Ca-Pd-In compound CaPdIn4 (Cmcm, orthorhombic); r²SCAN; density 7.10 g/cm³; energy above competing phases 11 meV/atom; cohesive energy 3.16 eV/atom; states at Fermi level 0.32 per eV per atom
Ti-Sn compound Ti2Sn3 (P4/m, tetragonal); r²SCAN; density 7.22 g/cm³; energy above competing phases 211 meV/atom; cohesive energy 3.92 eV/atom; states at Fermi level 0.81 per eV per atom